Crystal	Space group	Method	Result	measured
zavaritskite (bismuth oxyfluoride)	-	GW (G0W0@r2SCAN)	calculated minimum direct energy gap 4.98 eV; Z$_{VBM}$ 0.77; renormalisation factor Z at the conduction-band minimum 0.84; calculated E$_{g}$^SOC 4.51 eV; calculated direct band gap with SOC 4.51 eV	band gap = 3.6 eV (matlockite (PbFCl) type), band gap = 3.4 eV
C26H32N8O6S2	P-1	HSE06	calculated minimum direct energy gap 3.63 eV; calculated E$_{g}$^SOC 3.63 eV	-
HgGa2Si6Se2	R-3m	r2SCAN+rVV10	calculated minimum direct energy gap 1.23 eV	-
Li2Te2O5	Pccn	HSE06	calculated minimum direct energy gap 4.23 eV; calculated E$_{g}$^SOC 4.19 eV; calculated direct band gap with SOC 4.21 eV	-
Pb(HF)$_{2}$(AsF$_{6}$)$_{2}$	P$\bar{1}$	HSE06	calculated minimum direct energy gap 7.35 eV; calculated E$_{g}$^SOC 6.98 eV; calculated direct band gap with SOC 7.01 eV	-
YCl$_{3}$ (yttrium chloride)	C2/m	HSE06+D3	calculated minimum direct energy gap 5.99 eV	-
K$_{2}$BaPu$_{2}$O$_{7}$	I4/mmm	HSE06	calculated minimum direct energy gap 2.69 eV	-
K$_{3}$CuS$_{2}$	R$\bar{3}$c	HSE06	calculated minimum direct energy gap 3.47 eV; calculated E$_{g}$^SOC 3.35 eV	-
Hg$_{2}$SiSe$_{2}$S$_{2}$	C2	HSE06	calculated minimum direct energy gap 1.90 eV; calculated E$_{g}$^SOC 1.75 eV	-
Ba3Cu3Sc3InO12	I222	HSE06	calculated minimum direct energy gap 3.78 eV	-
Cd$_{7}$P$_{10}$	Fdd2	HSE06	calculated minimum direct energy gap 1.85 eV; calculated E$_{g}$^SOC 1.76 eV	-
ordered Cs$_{0.5}$Rb$_{0.5}$GaBr$_{4}$	R$\bar{3}$	r2SCAN+rVV10	calculated minimum direct energy gap 4.18 eV	-